DFT results

crystal & symmetry & method & computed band-gap energy [eV] \\
\hline
Ti₃ZnN₂ & P6₃/mmc & HSE06 & 0.00 \\